First-principles data

- Rb₂SrBr₄ (rubidium strontium bromide) (Pbam): r2SCAN+rVV10 principal EFG component Vzz at the Rb site -2.27 ×10²¹ V/m², EFG asymmetry parameter η at the Rb site 0.99, modulus of the rubidium nuclear quadrupole coupling e²Qq/h 7.34 MHz, highest nuclear quadrupole resonance frequency of rubidium 4.23 MHz, principal EFG component Vzz at the Sr site 3.67 ×10²¹ V/m², EFG asymmetry parameter η at the Sr site 0.87
- Np(BH4)4 (P42/nmc): r2SCAN+rVV10 principal EFG component Vzz at the B site -1.58 ×10²¹ V/m², EFG asymmetry parameter η at the B site 0.06, modulus of the boron nuclear quadrupole coupling e²Qq/h 1.55 MHz, highest nuclear quadrupole resonance frequency of boron 0.775 MHz
- Na₂YMnSe₄ (sodium yttrium manganese selenide) (P2/m): r²SCAN principal EFG component Vzz at the Y site -1.97 ×10²¹ V/m², EFG asymmetry parameter η at the Y site 0.32, principal EFG component Vzz at the Mn site 0.70 ×10²¹ V/m², EFG asymmetry parameter η at the Mn site 0.93, modulus of the manganese nuclear quadrupole coupling e²Qq/h 5.61 MHz, highest nuclear quadrupole resonance frequency of manganese 1.50 MHz
- Ca3Cu3Zn (C2/m): r²SCAN principal EFG component Vzz at the Zn site 1.49 ×10²¹ V/m², EFG asymmetry parameter η at the Zn site 0.10, modulus of the zinc nuclear quadrupole coupling e²Qq/h 4.39 MHz, highest nuclear quadrupole resonance frequency of zinc 1.31 MHz
- Ba₂SnTaO₆ (barium tin tantalum oxide) (I4/m): r²SCAN principal EFG component Vzz at the Ta site 1.12 ×10²¹ V/m², EFG asymmetry parameter η at the Ta site 0.00, modulus of the tantalum nuclear quadrupole coupling e²Qq/h 85.8 MHz, highest nuclear quadrupole resonance frequency of tantalum 18.4 MHz
- Re-Ga compound ReGa₄ (Im3̄m): r²SCAN principal EFG component Vzz at the Re site 0.00 ×10²¹ V/m², principal EFG component Vzz at the Ga site -19.5 ×10²¹ V/m², EFG asymmetry parameter η at the Ga site 0.00, modulus of the gallium nuclear quadrupole coupling e²Qq/h 80.7 MHz, highest nuclear quadrupole resonance frequency of gallium 40.4 MHz
- Ti-Mo-Rh compound Ti₃MoRh₂ (P4/mmm): r²SCAN principal EFG component Vzz at the Mo site 10.1 ×10²¹ V/m², EFG asymmetry parameter η at the Mo site 0.00, modulus of the molybdenum nuclear quadrupole coupling e²Qq/h 5.39 MHz, highest nuclear quadrupole resonance frequency of molybdenum 1.62 MHz, principal EFG component Vzz at the Rh site -6.41 ×10²¹ V/m², EFG asymmetry parameter η at the Rh site 0.00
- Pr2MoB2O9 (P-1): r²SCAN principal EFG component Vzz at the Mo site -9.86 ×10²¹ V/m², EFG asymmetry parameter η at the Mo site 0.22, modulus of the molybdenum nuclear quadrupole coupling e²Qq/h 5.24 MHz, highest nuclear quadrupole resonance frequency of molybdenum 1.56 MHz
- Y-Ir-In compound Y₈IrIn₃ (P6₃mc): r²SCAN principal EFG component Vzz at the In site 5.94 ×10²¹ V/m², EFG asymmetry parameter η at the In site 0.79, modulus of the indium nuclear quadrupole coupling e²Qq/h 111 MHz, highest nuclear quadrupole resonance frequency of indium 17.5 MHz
- NiSbSe₄ (P2/m): r2SCAN+rVV10 principal EFG component Vzz at the Ni site 1.08 ×10²¹ V/m², EFG asymmetry parameter η at the Ni site 0.18, modulus of the nickel nuclear quadrupole coupling e²Qq/h 4.23 MHz, highest nuclear quadrupole resonance frequency of nickel 2.12 MHz, principal EFG component Vzz at the Sb site -3.57 ×10²¹ V/m², EFG asymmetry parameter η at the Sb site 0.84
- KTl₂SbCl₆ (R3): r2SCAN+rVV10 principal EFG component Vzz at the K site 1.30 ×10²¹ V/m², EFG asymmetry parameter η at the K site 0.00, modulus of the potassium nuclear quadrupole coupling e²Qq/h 1.89 MHz, highest nuclear quadrupole resonance frequency of potassium 0.946 MHz, principal EFG component Vzz at the Sb site -2.34 ×10²¹ V/m², EFG asymmetry parameter η at the Sb site 0.00
- ordered Cu₄Se₀.₅S₂.₅ (F4̄3m): r²SCAN principal EFG component Vzz at the Se site 0.00 ×10²¹ V/m²
- Y-Pt-Cu-Ga compound Y₂PtCu₃Ga₄ (P4̄m2): r²SCAN principal EFG component Vzz at the Y site 1.91 ×10²¹ V/m², EFG asymmetry parameter η at the Y site 0.26
- Sr-Ni-In-Sn compound Sr₂NiIn₂Sn₄ (I4/mmm): r²SCAN principal EFG component Vzz at the Sr site -0.96 ×10²¹ V/m², EFG asymmetry parameter η at the Sr site 0.00, modulus of the strontium nuclear quadrupole coupling e²Qq/h 7.05 MHz, highest nuclear quadrupole resonance frequency of strontium 1.17 MHz, principal EFG component Vzz at the In site -4.85 ×10²¹ V/m², EFG asymmetry parameter η at the In site 0.00
- Sc2ZrNiAu2Al3 (Amm2): r²SCAN principal EFG component Vzz at the Sc site -1.70 ×10²¹ V/m², EFG asymmetry parameter η at the Sc site 0.62, modulus of the scandium nuclear quadrupole coupling e²Qq/h 9.04 MHz, highest nuclear quadrupole resonance frequency of scandium 1.86 MHz, principal EFG component Vzz at the Zr site 2.46 ×10²¹ V/m², EFG asymmetry parameter η at the Zr site 0.98
- Ti₂WP₂ (titanium tungsten phosphide) (P4/mbm): r²SCAN principal EFG component Vzz at the Ti site 1.58 ×10²¹ V/m², EFG asymmetry parameter η at the Ti site 0.07, modulus of the titanium nuclear quadrupole coupling e²Qq/h 9.44 MHz, highest nuclear quadrupole resonance frequency of titanium 2.02 MHz, principal EFG component Vzz at the W site 0.20 ×10²¹ V/m², EFG asymmetry parameter η at the W site 0.00